Computed values

Calculations on monoclinic SrRu3O9 in P21/m (at 300 K) with DFT-r2SCAN yield a frequency below which phonons contribute 50% of κ_L of 70 cm^-1 and a frequency below which phonons contribute 90% of κ_L of 188 cm^-1.
With DFT-r2SCAN, we obtain for trigonal Ba3SrP2N6 in P-3m1 a bandgap pressure coefficient α_P of 41.6 meV/GPa, a calculated band gap volume deformation potential of -2.74 eV, a calculated dE_g^dir/d ln V of -2.74 eV and an incompressibility K of 65.8 GPa.
Calculations on monoclinic W6PCl17 in C2 with DFT-HSE06 yield a calculated band-gap energy of 1.49 eV.
With GW (G₀W₀@PBE), we obtain for B2 titanium aluminide in Pm-3m a calculated band-gap energy of 0.00 eV. In experiments on TiAl (phase not stated), the band gap is 0 eV (metallic, no gap).
Calculations on rhombohedral YSc2HfS6 in R3 with DFT-r2SCAN yield a ⟨q_Bader⟩(Y) of 2.01 e, a ⟨q_Bader⟩(Sc) of 1.83 e, a ⟨q_Bader⟩(Hf) of 2.20 e and a ⟨q_Bader⟩(S) of -1.31 e.
Calculations on substitutional Mg on the Sc site in rhombohedral Cs2LiScCl6 in R-3m (site 3a at 0 0 0) with r²SCAN+rVV10 with HSE06 band edges (remark: further charges may be stable) yield a number of unpaired electrons per defect of charge 0 of 1 and a number of unpaired electrons per defect of charge -1 of 0.00.
Calculations on rhombohedral Ga5Al2SbAs6 in R3m with MACE-MPA-0 (machine-learned potential) (remark: without LO-TO splitting) yield a highest optical phonon frequency at Γ of 332 cm^-1.
Calculations on tetragonal Rb4Mn3F10 in I4/mmm with r²SCAN+U yield a m*_DOS (electrons) of 0.51 m₀, a conduction band effective density of states N_c at 300 K of 9.2e+18 cm⁻³, an energy of the next same-spin conduction band above the lowest conduction band of 0.57 eV, an effective mass of a hole (m*_h) of 43 m₀, an effective hole mass for density of states calculations of 17 m₀ and a valence band effective density of states N_v at 300 K of 1.8e+21 cm⁻³.
With DFT-r2SCAN, we obtain for orthorhombic HoMnB4 in Pbam a Ho 5d contribution to N(E_F) in states per eV per Ho atom of 0.25, a Mn 3d contribution to N(E_F) in states per eV per Mn atom of 0.92 and a B 2p contribution to N(E_F) in states per eV per B atom of 0.13.
Calculations on monoclinic SrZnSb in C2/m with DFT (LDA) yield a mean atomic volume of 27.2 Å^3/atom.
Calculations on NASICON-type SrZr4(PO4)6 with DFT-r2SCAN yield an effective mass of holes in the a–b plane of 24 m₀ and a m_h* (∥ c) of 18 m₀.
Calculations on the (01-12) surface of V8Co in R-3 with DFT-r2SCAN yield an E_surf of 2.78 J/m^2.
Calculations on a Fm-3m lead selenide (110)/Pm-3m rubidium auride oxide (110) junction with r²SCAN+rVV10 with HSE06 band edges yield a VBO (PbSe − Rb3AuO) of -0.191 eV and a CBO (PbSe − Rb3AuO) of -0.853 eV.
Calculations on PtBe4Al in P-6m2 with DFT-r2SCAN yield a theoretical density of 6.50 g/cc, an energy above the convex hull of competing phases of 122 meV per atom, a cohesive energy of 4.44 eV atom⁻¹ and an electronic density of states at the Fermi level N(E_F) of 0.12 per eV per atom.
Calculations on cubic MgHg3S4 in P-43m with DFT (LDA) yield an elastic stiffness c44 of 22.63 GPa, a Voigt-Reuss-Hill Poisson ratio ν_VRH of 0.394, a polycrystalline longitudinal elastic wave velocity v_l of 3.626 km/s, a polycrystalline shear wave velocity of 1.518 km/s and a Debye temperature from elastic constants of 176.3 K.
Calculations on substitutional La on the Sr site in tetragonal Sr2MgGe2O7 in P-421m (in the growth that favours it most) with r²SCAN with HSE06 band edges yield a formation energy for E_F in the middle of the band gap of -0.75 eV.
With DFT-r2SCAN, we obtain for monoclinic Ni5Pd12Pt in C2/m a Ni spin moment magnitude (with SOC) of 1.16 μB, a Pd spin moment magnitude (with SOC) of 0.29 μB, a Pt spin moment magnitude (with SOC) of 0.35 μB and a total m_s (with SOC) of 9.02 μB per formula unit.
With DFT-HSE06, we obtain for a Cl–Cl defect pair (Cl(Te)–Cl(Te)) in zinc-blende cadmium telluride (remark: shallow levels aren't counted) an upper limit of the stable charge-state range of 2 e.
With r²SCAN with HSE06 band edges, we obtain for C on N's site in Cs2Pd(N3)4 in P21/c (site 4e at 0.29 0.63 0.39) (remark: further charges may be stable) a number of unpaired electrons per defect of charge 0 of 1 and a number of unpaired electrons per defect of charge -1 of 0.00.
With DFT-PBEsol, we obtain for orthorhombic TiTa3Si2 in Fmm2 a lowest zone-center optical phonon frequency (negative if imaginary) of 113.5 cm^-1.
Calculations on Mn2Au3Cu in P4/mmm with PBEsol+SOC yield a N(E) within ~0.4 eV of E_F of 0.538 states/eV per atom, a maximum local spin moment of 3.694 μB and a maximum magnitude of the site-projected orbital moment of 0.014 μB.
Calculations on monoclinic SrZn2YTe4 in P2/m with DFT-HSE06 yield a N(E) within ~0.2 eV of E_F of 0.388 states/eV per atom, a VRH shear modulus G of 12.20 GPa, a polycrystalline Young's modulus (Hill) of 32.97 GPa, a Voigt-Reuss-Hill Poisson ratio ν_VRH of 0.352, a polycrystalline longitudinal elastic wave velocity v_l of 3.059 km/s and a polycrystalline shear wave velocity of 1.464 km/s.
Calculations on CaLa2S4 in I-42d with r²SCAN+rVV10 yield a magnetization M of 0.00 μ_B/atom.
With r²SCAN+rVV10, we obtain for K4ThPu3Se8 in R-3m a mean atomic volume of 30.4 Å^3/atom.
With r²SCAN+U, we obtain for triclinic CdFe3(CO3)4 in P1 an energy offset ΔE to the next same-spin valence band of 0.01 eV and an energy spacing ΔE between the α- and β-spin valence-band tops of 0.08 eV.
Calculations on hole-type charge carriers in tetragonal Cu2HgSiS4 in I-42m with r²SCAN + SOC (remark: The undoped crystal's own electrons and holes change the coefficient by 10 μV/K or more up to 10¹⁸ per cm³ at 600 K and up to 10¹⁹ at 900 K, and the second set's often at heavier doping and lower temperature too. Those values, of which some even have their sign reversed, hang on the gap, and on giving electrons and holes the same relaxation time. r2SCAN usually makes a gap too narrow. HSE06 gives these bands a gap of 1.56 eV) yield a maximum power factor divided by relaxation time at 300 K of 26 ×10¹⁰ W/(m K² s), a maximum power factor divided by relaxation time at 600 K of 64 ×10¹⁰ W/(m K² s) and a maximum power factor divided by relaxation time at 900 K of 81 ×10¹⁰ W/(m K² s).
Calculations on tetragonal BaCdSbF in P4/nmm with r²SCAN+rVV10 yield a lattice vibrational free energy at 50 K of 22 meV per atom, a lattice vibrational free energy at 100 K of 15 meV per atom, a lattice vibrational free energy at 200 K of -11 meV per atom, a lattice vibrational free energy at 298 K of -49 meV per atom, a lattice vibrational free energy at 600 K of -209 meV per atom and a lattice vibrational free energy at 1000 K of -481 meV per atom.
Calculations on CB electrons in orthorhombic calcium metaniobate (CaNb2O6) in Pbam with r²SCAN + SOC yield a maximum power factor divided by relaxation time at 300 K of 5.3 ×10¹⁰ W/(m K² s), a maximum power factor divided by relaxation time at 600 K of 14 ×10¹⁰ W/(m K² s) and a maximum power factor divided by relaxation time at 900 K of 23 ×10¹⁰ W/(m K² s).
With r²SCAN+rVV10 shifted to the HSE06 gap, we obtain for triclinic C7H9BrClNO4 in P-1 an E_onset (direct absorption, α = 1/μm) of 5.21 eV, a calculated onset energy in excess of the band gap E_g of 0.25 eV, an E_onset (direct absorption, α = 10/μm) of 5.26 eV, an optical absorption coefficient for vertical transitions at a wavelength of 589 nm of 0.00 per μm and a η_max of an ideal 0.5 μm thick solar cell (direct transitions only) of 0.0 %.
With PBE0, we obtain for monoclinic FeTe2O5Br in P21/c a magnetization M of 0.00 μ_B/atom.
With DFT-r2SCAN, we obtain for Ba2LaAg5S6 in C2/m (at 300 K) a phonon thermal conductivity of 0.64 W/m-K, a lattice thermal conductivity without isotope scattering of 0.64 W/m-K, a κ_ph with boundary scattering for 100 nm grains of 0.56 W/m-K, a lattice contribution to the thermal diffusivity of 0.39 mm²/s, a heat capacity at constant volume (C_v) of 1.65 MJ/(m³ K) and an anharmonic phonon linewidth as a percentage of phonon frequency (weighted by heat capacity) of 7.3.
Calculations on monoclinic Sr2InReO6 in P21/c with DFT-r2SCAN yield an average on-site force constant of Sr of 101 N/m, an average on-site force constant of In of 267 N/m, an average on-site force constant of Re of 566 N/m and an average on-site force constant of O of 166 N/m.